Simulation summary

We ran DFT (PBEsol) on Al6GaN7 [Imm2, no. 44] and found that its ΔHf is -1.37 eV per atom.
When Ga5Al3Sr2S14 [P1, no. 1] is calculated with r²SCAN+rVV10, the cell volume per atom is 24.1 Å³ per atom.
When Cu3La [Pmmn, no. 59] is calculated with DFT (r2SCAN), the ωp is 3.56 eV, the Fermi-surface rms average of vF is 3.84 ×10⁵ m/s, the electrical resistivity times electron MFP is 16.4 ×10⁻¹⁶ Ω m², the ωp,min is 2.25 eV, the plasma frequency along the direction where it is highest is 4.14 eV and the ρ × λ (best axis) is 12.8 ×10⁻¹⁶ Ω m².
We ran HSE06 with spin–orbit coupling on hole transport in ordered Sc0.125Ga0.875N [Cm, no. 8] and found that its thermoelectric power at room temperature and a carrier density of 1e+18 cm⁻³ is 632 uV/K, its thermoelectric power at room temperature and a carrier density of 1e+19 cm⁻³ is 436 uV/K, its thermoelectric power at room temperature and a carrier density of 1e+20 cm⁻³ is 250 uV/K and its thermoelectric power at room temperature and a carrier density of 1e+21 cm⁻³ is 101 uV/K.
When the (100) surface of Pt7Ga2Sn [I4/mmm] (4.0 Å film) is calculated with hybrid DFT (HSE06) (remark: doubtful), the electronic DOS in a window of about ±0.2 eV centered on the Fermi energy is 0.274 states/eV per atom.
We ran DFT (r2SCAN) on VTi5Ca6N12 [Pmm2, no. 25] and found that its total magnetic moment per atom is 0.00 Bohr magnetons per atom.
When the (010) surface of PbCd3S4 [Cm] (4.2 Å film) is calculated with HISS+SOC, the calculated min. direct gap is 3.491 eV.
When Hf2Al2Ca2O9 [Pbcn, no. 60] is calculated with DFT (r2SCAN), the DOS effective mass md* of the conduction band is 4.3 m0, the 300 K effective density of conduction-band states NC is 2.2e+20 per cm³, the ΔE to next CB is 0.00 eV, the effective hole mass is 4.6 m0, the valence-band density-of-states effective mass is 4.2 m0 and the effective density of states in the valence band at room temperature is 2.1e+20 per cm³.
We ran LC-ωPBE on MgCaS2 [P4/mmm, no. 123] and found that its calculated band-gap energy is 8.09 eV.
When the point defect Al_Zn in Rh2ZnSe4 [Fd-3m, no. 227] (defect formation energy minimized over growth conditions) is calculated with r²SCAN with HSE06 band edges, the energy of defect formation with the Fermi level at the gap centre is 0.43 eV.
We ran r²SCAN+U on Ca2FeSbO6 [P21/c] and found that its root mean square displacement (RMSD) of Ca along the crystallographic a axis at 298 K is 0.079 Å, its rms displacement u_rms of Ca along [010] at T = 298 K is 0.078 Å, its r.m.s. amplitude of thermal vibration of Ca along the c-axis at T = 298 K is 0.082 Å, its root mean square displacement (RMSD) of Fe along the crystallographic a axis at 298 K is 0.063 Å, its rms displacement u_rms of Fe along [010] at T = 298 K is 0.063 Å and its r.m.s. amplitude of thermal vibration of Fe along the c-axis at T = 298 K is 0.062 Å.
When PdCuLi2Cl6 [P1, no. 1] is calculated with r²SCAN shifted to the HSE06 gap, the long-wavelength index of refraction is 2.10, the optical permittivity ε_opt is 4.39, the index of refraction at 589 nm is 2.66, the optical anisotropy Δn in the long-wavelength limit is 0.288, the birefringence at 589 nm is 0.975 and the direct absorption edge (α = 1 μm⁻¹) is 2.10 eV.
We ran r²SCAN+rVV10 on Sb2TeS2 [R-3m, no. 166] and found that its pressure derivative of the band gap is -71.4 meV/GPa, its calculated band gap volume deformation potential is 2.21 eV, its calculated aV (lowest direct gap) is 2.15 eV and its bulk modulus under hydrostatic loading is 30.9 GPa.
When defect stannite zinc gallium selenide [I-42m, no. 121] is calculated with DFT (r2SCAN), the Pugh's ratio B/G is 1.67, the longitudinal speed of sound is 4.02 km s⁻¹, the shear-wave speed cs is 2.32 km s⁻¹, the mean sound velocity vm is 2.57 km s⁻¹, the Debye temperature is 266 K and the κL,min is 0.58 W/m-K.
When InCu4Sb [F-43m, no. 216] is calculated with DFT (r2SCAN), the single-crystal elastic constant C11 is 124 GPa, the single-crystal elastic constant C12 is 101 GPa and the single-crystal elastic constant C44 is 42.5 GPa.
We ran DFT (r2SCAN) on Al9Co3La2 [C2/c, no. 15] and found that its average QTAIM charge of La is 1.13 e, its average QTAIM charge of Co is -2.68 e and its average QTAIM charge of Al is 0.64 e.